Computed values

DFT (r2SCAN) run on Nb3Mn3C (space group No. 109) finished: PDOS(E_F) of niobium 4d orbitals per eV per atom of Nb = 0.49, PDOS(E_F) of manganese 3d orbitals per eV per atom of Mn = 0.35, PDOS(E_F) of carbon 2p orbitals per eV per atom of C = 0.084
DFT (r2SCAN) run on BaAuCu2 (space group R-3m) finished: ΔH_f = -0.26 eV per atom